Simulation summary

formula	symmetry	functional	remark	result
orthorhombic Ti2Mo2C3N	No. 65	DFT (PBEsol)	-	elastic-constant Debye temperature T_D 796.8 K
triclinic C16H22CdN4O8	No. 2	r2SCAN+rVV10	-	bulk modulus B 25 GPa
monoclinic NaGe3SbTe5	No. 8	r2SCAN+rVV10	-	formation enthalpy -0.22 eV atom⁻¹
orthorhombic MgPd3Ag2	No. 65	r2SCAN meta-GGA	-	density of electronic states at ε_F 0.20 per eV per atom
film of orthorhombic Gd3GaO6(110) on tetragonal HfO2(001)	-	r2SCAN+rVV10 with HSE06 band edges	4f levels left out	VBM of Gd3GaO6 relative to HfO2 1.10 eV; CBM of Gd3GaO6 relative to HfO2 0.123 eV
Pd8Te2Se	C2/m	HSE06 hybrid DFT	-	calculated E_g^SOC 0.00 eV
monoclinic C14H13N3O3S	No. 4	r2SCAN + spin-orbit coupling	-	valence-band spin splitting 1 meV; CB spin splitting 0.00 meV
FeMoO4Cl	P4/nmm	HSE06 hybrid DFT	-	max. abs. magnetic moment per Fe atom (within atomic spheres) 3.96 μ_B; max. abs. magnetic moment per Cl atom (within atomic spheres) 0.14 μ_B